First-principles data

triclinic SrCaB<sub>5</sub>O<sub>9</sub>Cl·H<sub>2</sub>O (P1, No. 1), at T = 300 K; DFT-r2SCAN; a-axis lattice thermal conductivity of a single 100 nm grain: 1.9 W/(m K); κ<sub>L</sub> along b in a single 100 nm grain: 1.7 W/(m K); lattice thermal conductivity along the c axis within a single 100 nm grain: 1.8 W/(m K)
monoclinic Ga<sub>9</sub>Pd<sub>3</sub>Mg<sub>2</sub> (C2/c, No. 15); DFT-r2SCAN; cell volume per atom: 16.9 Å^3/atom
C6H4Cl4GaNSTe (P-1); r²SCAN + SOC; VB spin splitting: 0.00 meV; spin-splitting parameter α of the valence band: 0.00 eV Å; CB spin splitting: 0.00 meV; spin-splitting parameter α of the conduction band: 0.00 eV Å
CrHgTe4 (P2/m); DFT-PBEsol; ρ: 7.693 g/cm^3; mean nearest-neighbour distance: 2.687 Å; cell length a: 5.415 Å; b: 4.010 Å; c lattice constant: 7.600 Å; ∠(a, c) of the conventional cell: 93.75 degrees